Within PBEsol, Mg2Sc6N (space group Fm-3m) is found to have a lowest optical phonon at the zone centre (negative if imaginary) of 63.67 cm⁻¹, a mean linear thermal expansion coefficient at 300 K of 9.685 10⁻⁶/K, a mean Grüneisen parameter at 300 K of 1.010, a heat capacity at constant pressure at 300 K of 212.58 J/(mol K) and an entropy at 298.15 K of 253.98 J/(mol K).

Within PBEsol, orthorhombic Y4AsTe3 (space group Cmmm) is found to have a lowest optical phonon at the zone centre (negative if imaginary) of 51.00 cm⁻¹, a mean linear thermal expansion coefficient at 300 K of 11.70 10⁻⁶/K, a mean Grüneisen parameter at 300 K of 1.630, a heat capacity at constant pressure at 300 K of 198.32 J/(mol K) and an entropy at 298.15 K of 316.72 J/(mol K).

monoclinic CaAs2 (space group P2_1/m) was studied in PBEsol, where its lowest optical phonon at the zone centre (negative if imaginary) equals 70.40 cm⁻¹, its mean linear thermal expansion coefficient at 300 K equals 12.21 10⁻⁶/K, its mean Grüneisen parameter at 300 K equals 0.983, its heat capacity at constant pressure at 300 K equals 72.06 J/(mol K) and its entropy at 298.15 K equals 108.39 J/(mol K).

Within PBEsol, L12 Cu3Al (space group Pm-3m) is found to have a lowest optical phonon at the zone centre (negative if imaginary) of 166.2 cm⁻¹, a mean linear thermal expansion coefficient at 300 K of 14.55 10⁻⁶/K, a mean Grüneisen parameter at 300 K of 2.030, a heat capacity at constant pressure at 300 K of 95.92 J/(mol K) and an entropy at 298.15 K of 121.84 J/(mol K). Experimentally, Cu3Al (phase not stated) has a heat capacity of 96.4 J/(mol K) (298 K).